We ran HSE06 on an aluminum monovacancy in defect chalcopyrite HgAl2Se4 (site 2b, x/a = 0, y/b = 0, z/c = 0.5) (remark: further charges may be stable) and found that its (-1/-2) level relative to the valence band maximum is 1.44 eV, its (-1/-2) level's depth below the conduction band minimum is 0.97 eV, its (-2/-3) level relative to the valence band maximum is 1.75 eV and its (-2/-3) level's depth below the conduction band minimum is 0.66 eV.